HSE06 with spin-orbit coupling, on the junction's k-mesh predicts that InGeAsS [R3m] (donors: 5, acceptors: 5, bias: 0.3) has a computed energy gap E$_{g}$ of the crystal forming the junction (spin-orbit interaction included) of 1.42 eV.